1. ScPtGa₄ (Cmcm): r2SCAN E above hull 56 meV/atom, cohesive energy of the solid 4.12 eV atom⁻¹, Fermi-level density of states 0.26 per eV per atom, unrenormalized Sommerfeld coefficient γ_0 3.72 mJ/(mol K²), mass density 8.35 g cm⁻³, energy of formation including the spin-orbit interaction -0.605 eV atom⁻¹
2. La₅Ir₂Ge₅ (C2/m): r2SCAN E above hull 84 meV/atom, cohesive energy of the solid 5.31 eV atom⁻¹, Fermi-level density of states 0.51 per eV per atom, unrenormalized Sommerfeld coefficient γ_0 14.3 mJ/(mol K²), mass density 7.96 g cm⁻³, energy of formation including the spin-orbit interaction -0.865 eV atom⁻¹
3. GdOs₂CP (Cmcm): r2SCAN E above hull 152 meV/atom, cohesive energy of the solid 6.82 eV atom⁻¹, Fermi-level density of states 0.32 per eV per atom, unrenormalized Sommerfeld coefficient γ_0 3.75 mJ/(mol K²), mass density 12.92 g cm⁻³, energy of formation including the spin-orbit interaction -0.549 eV atom⁻¹
4. NbBS (R-3m): r²SCAN+rVV10 E above hull 18 meV/atom, cohesive energy of the solid 6.44 eV atom⁻¹, Fermi-level density of states 0.19 per eV per atom, unrenormalized Sommerfeld coefficient γ_0 1.38 mJ/(mol K²), mass density 5.33 g cm⁻³
5. ZnS (P3m1): r2SCAN lattice vibrational entropy at 50 K 6.0 J/(mol K), lattice vibrational entropy at 100 K 18.6 J/(mol K), lattice vibrational entropy at 200 K 41.6 J/(mol K), lattice vibrational entropy at 298 K 58.8 J/(mol K), lattice vibrational entropy at 600 K 91.8 J/(mol K), lattice vibrational entropy at 1000 K 116.8 J/(mol K) [observed: ZnS (F-43m): standard entropy = 57.7 J/(mol K) (298 K, more stable of two crystalline forms)]
6. Ti₄GaSnN₂ (P-6m2): r2SCAN E above hull 24 meV/atom, cohesive energy of the solid 5.53 eV atom⁻¹, Fermi-level density of states 0.49 per eV per atom, unrenormalized Sommerfeld coefficient γ_0 9.20 mJ/(mol K²), mass density 6.23 g cm⁻³, energy of formation including the spin-orbit interaction -1.230 eV atom⁻¹
7. Pd₂CuAs (Fm-3m): r2SCAN E above hull 91 meV/atom, cohesive energy of the solid 3.93 eV atom⁻¹, Fermi-level density of states 0.38 per eV per atom, unrenormalized Sommerfeld coefficient γ_0 3.56 mJ/(mol K²), mass density 10.15 g cm⁻³
8. Cr3Ge (Pm-3n): r2SCAN lattice vibrational entropy at 50 K 4.0 J/(mol K), lattice vibrational entropy at 100 K 24.4 J/(mol K), lattice vibrational entropy at 200 K 70.4 J/(mol K), lattice vibrational entropy at 298 K 105.2 J/(mol K), lattice vibrational entropy at 600 K 171.6 J/(mol K), lattice vibrational entropy at 1000 K 221.6 J/(mol K)
9. SrMgCuSn2 (I-4m2): r2SCAN E above hull 47 meV/atom, cohesive energy of the solid 3.18 eV atom⁻¹, Fermi-level density of states 0.22 per eV per atom, unrenormalized Sommerfeld coefficient γ_0 2.60 mJ/(mol K²), mass density 5.49 g cm⁻³, energy of formation including the spin-orbit interaction -0.401 eV atom⁻¹
10. Ba12V4O19 (C2/m): r2SCAN E above hull 16 meV/atom, cohesive energy of the solid 5.65 eV atom⁻¹, Fermi-level density of states 0.28 per eV per atom, unrenormalized Sommerfeld coefficient γ_0 22.8 mJ/(mol K²), mass density 5.71 g cm⁻³
11. BaMg2PtGa (P4/mmm): r2SCAN E above hull 83 meV/atom, cohesive energy of the solid 3.36 eV atom⁻¹, Fermi-level density of states 0.27 per eV per atom, unrenormalized Sommerfeld coefficient γ_0 3.20 mJ/(mol K²), mass density 5.86 g cm⁻³, energy of formation including the spin-orbit interaction -0.555 eV atom⁻¹
12. Ba₂Rh₄Sn₃Bi (P-4m2): r2SCAN E above hull 76 meV/atom, cohesive energy of the solid 4.39 eV atom⁻¹, Fermi-level density of states 0.60 per eV per atom, unrenormalized Sommerfeld coefficient γ_0 14.3 mJ/(mol K²), mass density 8.74 g cm⁻³, energy of formation including the spin-orbit interaction -0.592 eV atom⁻¹
13. Ce₅ThP₆ (C2/m): r2SCAN E above hull 0.0 meV/atom, cohesive energy of the solid 5.62 eV atom⁻¹, Fermi-level density of states 0.64 per eV per atom, unrenormalized Sommerfeld coefficient γ_0 18.1 mJ/(mol K²), mass density 5.95 g cm⁻³, energy of formation including the spin-orbit interaction -1.779 eV atom⁻¹
14. MnNiCu₂ (I4/mmm): r2SCAN E above hull 64 meV/atom, cohesive energy of the solid 4.00 eV atom⁻¹, Fermi-level density of states 0.38 per eV per atom, unrenormalized Sommerfeld coefficient γ_0 3.56 mJ/(mol K²), mass density 8.47 g cm⁻³
15. ScNi₂In₂ (P-3m1): r2SCAN E above hull 13 meV/atom, cohesive energy of the solid 4.03 eV atom⁻¹, Fermi-level density of states 0.34 per eV per atom, unrenormalized Sommerfeld coefficient γ_0 3.95 mJ/(mol K²), mass density 7.42 g cm⁻³
16. RbSm₃F₁₀ (Fm-3m): r2SCAN molar heat capacity at constant volume at 50 K 71 J/(mol K), molar heat capacity at constant volume at 100 K 168 J/(mol K), molar heat capacity at constant volume at 200 K 272 J/(mol K), molar heat capacity at constant volume at 298 K 308 J/(mol K), molar heat capacity at constant volume at 600 K 337 J/(mol K), molar heat capacity at constant volume at 1000 K 346 J/(mol K)
17. Y₂AgSn₃ (Fmmm): r2SCAN E above hull 185 meV/atom, cohesive energy of the solid 3.95 eV atom⁻¹, Fermi-level density of states 0.37 per eV per atom, unrenormalized Sommerfeld coefficient γ_0 5.28 mJ/(mol K²), mass density 7.15 g cm⁻³, energy of formation including the spin-orbit interaction -0.469 eV atom⁻¹
18. osbornite (TiN): r²SCAN+DMFT at 600 K with a fixed double counting, paramagnetic paramagnetic DMFT band gap 0.0 eV, DFT+DMFT mass enhancement factor 1.18, γ_DMFT per f.u. 2.2 mJ/(mol K²), maximum DMFT instantaneous local moment √⟨m_z²⟩ 1.43 μB, largest long-time local moment (z component, paramagnetic DMFT) 0.09 μB [observed: band gap = 0 eV (rock-salt (B1), a metal, no gap), Sommerfeld coefficient = 2.5 mJ/(mol K²) (low-temperature specific heat)]
19. ordered ScMg₀.₅Zn₀.₅Ga (P-6m2): r2SCAN E above hull 79 meV/atom, cohesive energy of the solid 3.29 eV atom⁻¹, Fermi-level density of states 0.63 per eV per atom, unrenormalized Sommerfeld coefficient γ_0 4.47 mJ/(mol K²), mass density 4.80 g cm⁻³
20. LaPdPtGa₂ (P4/nmm): r2SCAN E above hull 0.0 meV/atom, cohesive energy of the solid 4.88 eV atom⁻¹, Fermi-level density of states 0.60 per eV per atom, unrenormalized Sommerfeld coefficient γ_0 7.10 mJ/(mol K²), mass density 9.84 g cm⁻³, energy of formation including the spin-orbit interaction -0.998 eV atom⁻¹
21. Sr2ZnAs2 (Cmc21): r²SCAN+rVV10 lattice vibrational entropy at 50 K 25.0 J/(mol K), lattice vibrational entropy at 100 K 75.0 J/(mol K), lattice vibrational entropy at 200 K 148.0 J/(mol K), lattice vibrational entropy at 298 K 195.5 J/(mol K), lattice vibrational entropy at 600 K 281.0 J/(mol K), lattice vibrational entropy at 1000 K 344.5 J/(mol K)
22. TaWMn₄ (F-43m): r2SCAN E above hull 103 meV/atom, cohesive energy of the solid 4.75 eV atom⁻¹, Fermi-level density of states 0.94 per eV per atom, unrenormalized Sommerfeld coefficient γ_0 13.26 mJ/(mol K²), mass density 12.21 g cm⁻³, energy of formation including the spin-orbit interaction 0.052 eV atom⁻¹
23. NaZrS₂ (R-3m): r2SCAN E above hull 9 meV/atom, cohesive energy of the solid 4.91 eV atom⁻¹, Fermi-level density of states 0.37 per eV per atom, unrenormalized Sommerfeld coefficient γ_0 3.52 mJ/(mol K²), mass density 3.74 g cm⁻³
24. Ti2Co12P7 (P-6): r2SCAN E above hull 0.0 meV/atom, cohesive energy of the solid 4.93 eV atom⁻¹, Fermi-level density of states 0.40 per eV per atom, unrenormalized Sommerfeld coefficient γ_0 19.7 mJ/(mol K²), mass density 7.29 g cm⁻³
25. W₂Ga₅ (P4/mbm): r2SCAN lattice vibrational entropy at 50 K 25.2 J/(mol K), lattice vibrational entropy at 100 K 86.1 J/(mol K), lattice vibrational entropy at 200 K 184.1 J/(mol K), lattice vibrational entropy at 298 K 248.5 J/(mol K), lattice vibrational entropy at 600 K 367.5 J/(mol K), lattice vibrational entropy at 1000 K 455.7 J/(mol K)
26. TaCo₅ (Cmmm), at the lattice parameters of TaRh₅: PBEsol+DMFT γ 135.00 mJ/(mol K²)
27. tau-Zr₂Ni₂₁B₆: r2SCAN lattice vibrational entropy at 50 K 29 J/(mol K), lattice vibrational entropy at 100 K 160 J/(mol K), lattice vibrational entropy at 200 K 452 J/(mol K), lattice vibrational entropy at 298 K 684 J/(mol K), lattice vibrational entropy at 600 K 1148 J/(mol K), lattice vibrational entropy at 1000 K 1508 J/(mol K)
28. La₄Au₅Ge₂ (P2/m): r2SCAN E above hull 98 meV/atom, cohesive energy of the solid 4.53 eV atom⁻¹, Fermi-level density of states 0.57 per eV per atom, unrenormalized Sommerfeld coefficient γ_0 14.9 mJ/(mol K²), mass density 10.17 g cm⁻³, energy of formation including the spin-orbit interaction -0.856 eV atom⁻¹
29. SrCaAu4In2 (R-3m): r2SCAN E above hull 63 meV/atom, cohesive energy of the solid 3.42 eV atom⁻¹, Fermi-level density of states 0.40 per eV per atom, unrenormalized Sommerfeld coefficient γ_0 7.52 mJ/(mol K²), mass density 10 g cm⁻³, energy of formation including the spin-orbit interaction -0.625 eV atom⁻¹
30. Cu₂SnSeS₂ (Cmc2₁): r2SCAN lattice vibrational entropy at 50 K 30.0 J/(mol K), lattice vibrational entropy at 100 K 80.4 J/(mol K), lattice vibrational entropy at 200 K 159.0 J/(mol K), lattice vibrational entropy at 298 K 213.0 J/(mol K), lattice vibrational entropy at 600 K 313.8 J/(mol K), lattice vibrational entropy at 1000 K 389.4 J/(mol K)
31. Hf₃Zr₃FeGa₂ (P-62m): r2SCAN E above hull 35 meV/atom, cohesive energy of the solid 5.52 eV atom⁻¹, Fermi-level density of states 1.10 per eV per atom, unrenormalized Sommerfeld coefficient γ_0 23.31 mJ/(mol K²), mass density 9.45 g cm⁻³, energy of formation including the spin-orbit interaction -0.357 eV atom⁻¹
32. a-SiO₂-Li₂O (molar ratio 97.4:2.6): r²SCAN+rVV10 (remark: a learned potential made the glass) phonon contribution to the entropy at 300 K 1.68 k_B per atom, ZPE 104 meV/atom